{"compound": "CaGd2BeAl2Si2O12", "space_group": "I41/acd", "method": "r2SCAN+U, at the ground state's structure", "estimated depth of Ce³⁺'s 5d level below the conduction band [eV]": 0.61}